First-principles data

Q: What does r2SCAN+U give for AgCu(SO4)2 [R-3]?
A: The volume is 11.4 Å³ per atom.

Q: What does r²SCAN give for Hf<sub>6</sub>WSb<sub>2</sub> [P-62m]?
A: The volume is 21.4 Å³ per atom.

Q: What does r²SCAN give for NaBaUN₃ (sodium barium uranium nitride) [C2/c]?
A: The volume is 17.9 Å³ per atom.

Q: What does r²SCAN give for Ga(SO<sub>4</sub>)F [P-1]?
A: The volume is 11.4 Å³ per atom.

Q: What does r²SCAN give for TiMnPt2Si2 [Pmn21]?
A: The volume is 14.7 Å³ per atom.

Q: What does r²SCAN give for SrCaPtGa [Amm2]?
A: The volume is 27.1 Å³ per atom.

Q: What does r²SCAN give for Y6InAl5 [Immm]?
A: The volume is 23.9 Å³ per atom.

Q: What does r²SCAN give for Lu2InF7 [Cmmm]?
A: The volume is 16.4 Å³ per atom.

Task: estimate the r2SCAN+rVV10 result for Ac<sub>2</sub>Ga<sub>2</sub>S [R-3m].
Answer: volume 26.9 Å³ per atom

Task: estimate the r2SCAN+rVV10 result for CsLiAl<sub>2</sub>Te<sub>2</sub>Se<sub>2</sub> [C2/m].
Answer: volume 31.2 Å³ per atom

Q: What does r²SCAN give for Sc6Ni5Rh [Cmmm]?
A: The volume is 15.8 Å³ per atom.

Task: estimate the r2SCAN+U result for Cs2TlUI8 [P-1].
Answer: volume 52.4 Å³ per atom